Computed values

* L10 MnPd in P4/mmm, (101) surface, ending in MnPd over MnPd: r2SCAN meta-GGA magnetic moment within the atomic spheres of the uppermost Mn atoms 4.27 μ_B
* CuCrO2 in R-3m, (01-15) surface, ending in half a plane of Cu over CrO2: r2SCAN+U magnetic moment within the atomic spheres of the uppermost Cr atoms 2.36 μ_B
* oxyvanite (V₃O₅), (101̄) surface, terminated by a half-occupied layer of O, with O and V beneath: r2SCAN meta-GGA magnetic moment within the atomic spheres of the uppermost V atoms 1.42 μ_B
* Ni₃Pd₇ in C2/m, (010) surface, Ni₃Pd₇-terminated, with Ni₃Pd₇ beneath: r2SCAN meta-GGA magnetic moment within the atomic spheres of the uppermost Ni atoms 1.26 μ_B, magnetic moment within the atomic spheres of the uppermost Pd atoms 0.25 μ_B
* A15 V₃Al, (100) surface, terminated by a half-occupied layer of V, with V₂Al beneath: r2SCAN meta-GGA magnetic moment within the atomic spheres of the uppermost V atoms 2.02 μ_B
* CrIr3 in Pm-3m, (110) surface, ending in half a plane of Ir over CrIr: r2SCAN meta-GGA magnetic moment within the atomic spheres of the uppermost Ir atoms 0.38 μ_B, magnetic moment within the atomic spheres of the uppermost Cr atoms 2.87 μ_B
* BaCoRhGe₂ in I4̄m2, (001) surface, terminated by a half-occupied layer of Ba, with Ge beneath: r2SCAN meta-GGA magnetic moment within the atomic spheres of the uppermost Co atoms 0.66 μ_B
* InWO₄ in Cmmm, (010) surface, O-terminated, with InWO₂ beneath: r2SCAN+U magnetic moment within the atomic spheres of the uppermost W atoms 0.47 μ_B
* MnGa₂F₆ in C2/c, (111̄) surface, terminated by F (out of GaF₄), with Ga, GaF₃ (out of GaF₄) and F beneath: r2SCAN+U magnetic moment within the atomic spheres of the uppermost Mn atoms 4.10 μ_B
* Ba₃AlO in Pm3̄m, (111) surface, terminated by a half-occupied layer of O, with Ba₃Al beneath: r2SCAN+rVV10 magnetic moment within the atomic spheres of the uppermost Al atoms 0.30 μ_B
* Sc₃FeC₄ in Immm, (101) surface, terminated by a half-occupied layer of Sc, with Sc and 2 C beneath: r2SCAN meta-GGA magnetic moment within the atomic spheres of the uppermost Fe atoms 2.19 μ_B
* Sr₃V₂H₂O₅ in Immm, (101) surface, terminated by a half-occupied layer of Sr, with H, Sr and O beneath: r2SCAN meta-GGA magnetic moment within the atomic spheres of the uppermost V atoms 1.22 μ_B